Simulation summary

We ran r²SCAN on V₅Mn₃ [P4/mmm] (remark: metallic, and in good metals electrons carry most of the heat) and found that its ratio of bulk modulus to shear modulus is 0.87, its longitudinal sound velocity is 5.27 km s⁻¹, its shear wave velocity is 3.55 km s⁻¹, its average sound speed v_avg is 3.88 km s⁻¹, its Θ_D is 495 K and its κ_min is 1.3 W/m·K.
When La₂Ag₂Sn [Immm] is calculated with r²SCAN (remark: metallic, and in good metals electrons carry most of the heat), the ratio of bulk modulus to shear modulus is 3.27, the longitudinal sound velocity is 3.46 km s⁻¹, the shear wave velocity is 1.61 km s⁻¹, the average sound speed v_avg is 1.82 km s⁻¹, the Θ_D is 181 K and the κ_min is 0.42 W/m·K.
When NaBaAgGeS₄ [I-4] is calculated with r²SCAN, the ratio of bulk modulus to shear modulus is 2.40, the longitudinal sound velocity is 4.09 km s⁻¹, the shear wave velocity is 2.12 km s⁻¹, the average sound speed v_avg is 2.37 km s⁻¹, the Θ_D is 243 K and the κ_min is 0.55 W/m·K.
We ran r²SCAN on Ru₂ZrSn [Fm-3m] and found that its ratio of bulk modulus to shear modulus is 1.82, its longitudinal sound velocity is 5.94 km s⁻¹, its shear wave velocity is 3.34 km s⁻¹, its average sound speed v_avg is 3.72 km s⁻¹, its Θ_D is 434 K and its κ_min is 1.1 W/m·K.
We ran r²SCAN on CrNiPt₂ [P4/mmm] (remark: metallic, and in good metals electrons carry most of the heat) and found that its ratio of bulk modulus to shear modulus is 1.94, its longitudinal sound velocity is 4.93 km s⁻¹, its shear wave velocity is 2.72 km s⁻¹, its average sound speed v_avg is 3.04 km s⁻¹, its Θ_D is 378 K and its κ_min is 1.0 W/m·K.
When CaZnO₂ [Pnma] is calculated with r²SCAN, the ratio of bulk modulus to shear modulus is 1.71, the longitudinal sound velocity is 6.35 km s⁻¹, the shear wave velocity is 3.64 km s⁻¹, the average sound speed v_avg is 4.04 km s⁻¹, the Θ_D is 527 K and the κ_min is 1.5 W/m·K.
We ran r²SCAN on Ba3Hf2TiO9 [P-3m1] and found that its ratio of bulk modulus to shear modulus is 1.57, its longitudinal sound velocity is 6.48 km s⁻¹, its shear wave velocity is 3.80 km s⁻¹, its average sound speed v_avg is 4.22 km s⁻¹, its Θ_D is 522 K and its κ_min is 1.4 W/m·K.
When BaCu₅AuP₂ [P4/mmm] is calculated with r²SCAN (remark: metallic, and in good metals electrons carry most of the heat), the ratio of bulk modulus to shear modulus is 2.85, the longitudinal sound velocity is 3.86 km s⁻¹, the shear wave velocity is 1.89 km s⁻¹, the average sound speed v_avg is 2.12 km s⁻¹, the Θ_D is 247 K and the κ_min is 0.65 W/m·K.
We ran r²SCAN on RbSb(AsO4)2 [P-3] and found that its ratio of bulk modulus to shear modulus is 1.18, its longitudinal sound velocity is 3.71 km s⁻¹, its shear wave velocity is 2.34 km s⁻¹, its average sound speed v_avg is 2.58 km s⁻¹, its Θ_D is 304 K and its κ_min is 0.73 W/m·K.
When ZnPtTeO6 [P42nm] is calculated with r²SCAN, the ratio of bulk modulus to shear modulus is 2.52, the longitudinal sound velocity is 6.27 km s⁻¹, the shear wave velocity is 3.19 km s⁻¹, the average sound speed v_avg is 3.58 km s⁻¹, the Θ_D is 479 K and the κ_min is 1.4 W/m·K.
When Ti₂VCo [P4/mmm] is calculated with r²SCAN (remark: metallic, and in good metals electrons carry most of the heat), the ratio of bulk modulus to shear modulus is 1.91, the longitudinal sound velocity is 6.09 km s⁻¹, the shear wave velocity is 3.38 km s⁻¹, the average sound speed v_avg is 3.77 km s⁻¹, the Θ_D is 460 K and the κ_min is 1.2 W/m·K.
When Mg₂FeMoO₆ [P1] is calculated with r²SCAN+U, the ratio of bulk modulus to shear modulus is 2.33, the longitudinal sound velocity is 6.91 km s⁻¹, the shear wave velocity is 3.61 km s⁻¹, the average sound speed v_avg is 4.04 km s⁻¹, the Θ_D is 547 K and the κ_min is 1.6 W/m·K.